| formula | symmetry | case | functional | remark | result |
|---|---|---|---|---|---|
| InCr2B2 | Cmmm, no. 65 | - | r²SCAN | - | lowest zone-center optical phonon frequency (negative if imaginary) 115.6 cm^-1 |
| GaN (gallium nitride) | - | v_{Ga}-Mg_{Ga} associate | HSE | the host may rearrange around Mg_Ga–v_Ga(0); Mg_Ga–v_Ga can rearrange into a lower defect | complex binding energy ((Mg_{Ga}–v_{Ga})[0] formed from Mg_{Ga}[−] + v_{Ga}[+], energy cost of separating the pair) 0.52 eV |
| CoZnPbF6 | P-31c, no. 163 | - | r2SCAN+U | - | valence-band hole effective mass within the ab plane 4.8 mₑ; c-axis hole effective mass 4.0 mₑ |
| ZnCdTeSe | R3m, no. 160 | - | r2SCAN+rVV10 | - | 5p orbital population per Te atom (occupied states) 5.1; normalized first moment of the occupied Te 5p projected density of states about the VBM -2.20 eV; 4p orbital population per Se atom (occupied states) 5.2; normalized first moment of the occupied Se 4p projected density of states about the VBM -2.49 eV |